rhombohedral AuFeO$_{2}$ [R$\bar{3}$m] by DFT (r2SCAN) → magnetization M 1.24 μB/atom